Compound	Symmetry	Theory	Result
Ge3 Pd1 Y1	P2/m, monoclinic	r²SCAN	Fermi-level DOS projected onto Y 4d orbitals (per eV per Y atom) 0.44; Fermi-level DOS projected onto Pd 4d orbitals (per eV per Pd atom) 0.14; Fermi-level DOS projected onto Ge 4s orbitals (per eV per Ge atom) 0.035; Fermi-level DOS projected onto Ge 4p orbitals (per eV per Ge atom) 0.18
Ge1 La2 Rh4 Sb3	P-4m2, tetragonal	r²SCAN	Fermi-level DOS projected onto Sb 5p orbitals (per eV per Sb atom) 0.32
Cu2 V1	I4/mmm, tetragonal	r²SCAN	Fermi-level DOS projected onto V 3d orbitals (per eV per V atom) 1.06; Fermi-level DOS projected onto Cu 3d orbitals (per eV per Cu atom) 0.16
AgRhTeO6	P-31c	r²SCAN	Fermi-level DOS projected onto Ag 4d orbitals (per eV per Ag atom) 0.86; Fermi-level DOS projected onto Rh 4d orbitals (per eV per Rh atom) 1.32; Fermi-level DOS projected onto Te 5s orbitals (per eV per Te atom) 0.013; Fermi-level DOS projected onto Te 5p orbitals (per eV per Te atom) 0.040; Fermi-level DOS projected onto O 2p orbitals (per eV per O atom) 0.32
Cu2 Sb1 Y5	I4/mcm, tetragonal	r²SCAN	Fermi-level DOS projected onto Y 4d orbitals (per eV per Y atom) 1.04; Fermi-level DOS projected onto Cu 3d orbitals (per eV per Cu atom) 0.098; Fermi-level DOS projected onto Sb 5s orbitals (per eV per Sb atom) 0.016; Fermi-level DOS projected onto Sb 5p orbitals (per eV per Sb atom) 0.14
Au1 Ca8 Cu2	Cm, monoclinic	r²SCAN	Fermi-level DOS projected onto Ca 3d orbitals (per eV per Ca atom) 0.66; Fermi-level DOS projected onto Cu 3d orbitals (per eV per Cu atom) 0.050; Fermi-level DOS projected onto Au 5d orbitals (per eV per Au atom) 0.040
Al1 Sr2 Zn1	Amm2, orthorhombic	r²SCAN	Fermi-level DOS projected onto Sr 4d orbitals (per eV per Sr atom) 0.79; Fermi-level DOS projected onto Zn 3d orbitals (per eV per Zn atom) 0.009; Fermi-level DOS projected onto Al 3p orbitals (per eV per Al atom) 0.67
Ge4 La2 Ni3 Zn1	P-4m2, tetragonal	r²SCAN	Fermi-level DOS projected onto La 5d orbitals (per eV per La atom) 0.48; Fermi-level DOS projected onto La 4f orbitals (per eV per La atom) 0.086; Fermi-level DOS projected onto Ni 3d orbitals (per eV per Ni atom) 0.52; Fermi-level DOS projected onto Zn 3d orbitals (per eV per Zn atom) 0.013; Fermi-level DOS projected onto Ge 4s orbitals (per eV per Ge atom) 0.042; Fermi-level DOS projected onto Ge 4p orbitals (per eV per Ge atom) 0.30
Pt2 Ti3 Zn1	Pmma, orthorhombic	r²SCAN	Fermi-level DOS projected onto Ti 3d orbitals (per eV per Ti atom) 0.59; Fermi-level DOS projected onto Pt 5d orbitals (per eV per Pt atom) 0.17; Fermi-level DOS projected onto Zn 3d orbitals (per eV per Zn atom) 0.010
BaAuGa2	Cmcm	r²SCAN	Fermi-level DOS projected onto Ba 5d orbitals (per eV per Ba atom) 0.46; Fermi-level DOS projected onto Au 5d orbitals (per eV per Au atom) 0.094; Fermi-level DOS projected onto Ga 4s orbitals (per eV per Ga atom) 0.050; Fermi-level DOS projected onto Ga 4p orbitals (per eV per Ga atom) 0.42
Co1 La8 Rh2	C2/m, monoclinic	r²SCAN	Fermi-level DOS projected onto La 5d orbitals (per eV per La atom) 0.92; Fermi-level DOS projected onto La 4f orbitals (per eV per La atom) 0.082; Fermi-level DOS projected onto Co 3d orbitals (per eV per Co atom) 0.22; Fermi-level DOS projected onto Rh 4d orbitals (per eV per Rh atom) 0.20
Ag1 Al1 Y1	Pnma, orthorhombic	r²SCAN	Fermi-level DOS projected onto Y 4d orbitals (per eV per Y atom) 0.81; Fermi-level DOS projected onto Ag 4d orbitals (per eV per Ag atom) 0.074; Fermi-level DOS projected onto Al 3p orbitals (per eV per Al atom) 0.51
Se4 Sr1 Zr2	Cmcm, orthorhombic	r2SCAN+rVV10	Fermi-level DOS projected onto Sr 4d orbitals (per eV per Sr atom) 0.043; Fermi-level DOS projected onto Zr 4d orbitals (per eV per Zr atom) 1.02; Fermi-level DOS projected onto Se 4p orbitals (per eV per Se atom) 0.073
Ge4 Mo3 Y2	Pnma, orthorhombic	r²SCAN	Fermi-level DOS projected onto Y 4d orbitals (per eV per Y atom) 0.23; Fermi-level DOS projected onto Mo 4d orbitals (per eV per Mo atom) 0.60; Fermi-level DOS projected onto Ge 4s orbitals (per eV per Ge atom) 0.007; Fermi-level DOS projected onto Ge 4p orbitals (per eV per Ge atom) 0.071
As3 C3 Hf2 Ta4	C2/c, monoclinic	r²SCAN	Fermi-level DOS projected onto Hf 5d orbitals (per eV per Hf atom) 0.25; Fermi-level DOS projected onto Ta 5d orbitals (per eV per Ta atom) 0.41; Fermi-level DOS projected onto C 2p orbitals (per eV per C atom) 0.056; Fermi-level DOS projected onto As 4s orbitals (per eV per As atom) 0.009; Fermi-level DOS projected onto As 4p orbitals (per eV per As atom) 0.078
Cu7 P1	Fm-3m, cubic	r²SCAN	Fermi-level DOS projected onto Cu 3d orbitals (per eV per Cu atom) 0.084; Fermi-level DOS projected onto P 3p orbitals (per eV per P atom) 0.35